Task: estimate the DFT-r2SCAN result for strontium cadmium titanium oxide (SrCdTi2O6) [C2/c].
Answer: average Bader charge of Sr 1.66 e, average Bader charge of Cd 1.31 e, average Bader charge of Ti 2.27 e and average Bader charge of O -1.25 e

Task: estimate the r2SCAN+rVV10 result for MnZr4Te8 [C2/m].
Answer: average Bader charge of Mn 0.90 e, average Bader charge of Zr 1.69 e and average Bader charge of Te -0.96 e

Q: What does DFT-r2SCAN give for Sr7Au5 [C2/m]?
A: The average Bader charge of Sr is 1.29 e and the average Bader charge of Au is -1.81 e.

Q: What does DFT-r2SCAN give for Zn2Ga [Pnma]?
A: The average Bader charge of Zn is 0.04 e and the average Bader charge of Ga is -0.07 e.

Q: What does r2SCAN+rVV10 give for C8H6FKO3 [P2_1/c]?
A: The average Bader charge of K is 0.88 e, the average Bader charge of H is 0.08 e, the average Bader charge of C is 0.39 e, the average Bader charge of O is -1.26 e and the average Bader charge of F is -0.69 e.

Task: estimate the r2SCAN+rVV10 result for K3SbSe4 [R3c].
Answer: average Bader charge of K 0.81 e, average Bader charge of Sb 1.18 e and average Bader charge of Se -0.90 e

Task: estimate the DFT-r2SCAN result for Pd2Cu2Sb [R-3m].
Answer: average Bader charge of Pd -0.39 e, average Bader charge of Cu 0.14 e and average Bader charge of Sb 0.49 e

Q: What does r2SCAN+U give for Co2O5P [C2/c]?
A: The average Bader charge of Co is 1.56 e, the average Bader charge of P is 3.90 e and the average Bader charge of O is -1.40 e.

Task: estimate the DFT-r2SCAN result for intermetallic La4YIn5 [P4/mmm].
Answer: average Bader charge of La 1.18 e, average Bader charge of Y 1.45 e and average Bader charge of In -1.23 e

Q: What does DFT-r2SCAN give for FeCu2GeS4 [I-4]?
A: The average Bader charge of Cu is 0.56 e, the average Bader charge of Fe is 1.05 e, the average Bader charge of Ge is 1.32 e and the average Bader charge of S is -0.87 e.

Q: What does DFT-r2SCAN give for intermetallic La7Zn [Fm-3m]?
A: The average Bader charge of La is 0.18 e and the average Bader charge of Zn is -1.23 e.

Task: estimate the r2SCAN+U result for CaY3Ti4O12 [P1].
Answer: average Bader charge of Ca 1.59 e, average Bader charge of Y 2.23 e, average Bader charge of Ti 2.12 e and average Bader charge of O -1.40 e